At the r2SCAN level, Ca₂AgAu₄Ga₃ (space group No. 115) shows a Ca 3d projected DOS at the Fermi level (states/eV per Ca atom) of 0.35, an Ag 4d projected DOS at the Fermi level (states/eV per Ag atom) of 0.054, an Au 5d projected DOS at the Fermi level (states/eV per Au atom) of 0.10, a Ga 4s projected DOS at the Fermi level (states/eV per Ga atom) of 0.070 and a Ga 4p projected DOS at the Fermi level (states/eV per Ga atom) of 0.62.

At the r2SCAN level, PdPt₁₄As (space group No. 38) shows a Pd 4d projected DOS at the Fermi level (states/eV per Pd atom) of 0.95, a Pt 5d projected DOS at the Fermi level (states/eV per Pt atom) of 1.04, an As 4s projected DOS at the Fermi level (states/eV per As atom) of 0.12 and an As 4p projected DOS at the Fermi level (states/eV per As atom) of 0.22.

At the r2SCAN level, ThOs2 (space group Fd-3m) shows a Th 6d projected DOS at the Fermi level (states/eV per Th atom) of 0.51, a Th 5f projected DOS at the Fermi level (states/eV per Th atom) of 0.15 and an Os 5d projected DOS at the Fermi level (states/eV per Os atom) of 0.72.

At the r2SCAN level, Pd₉AuTe₂ (space group No. 123) shows a Pd 4d projected DOS at the Fermi level (states/eV per Pd atom) of 0.54, an Au 5d projected DOS at the Fermi level (states/eV per Au atom) of 0.11, a Te 5s projected DOS at the Fermi level (states/eV per Te atom) of 0.040 and a Te 5p projected DOS at the Fermi level (states/eV per Te atom) of 0.75.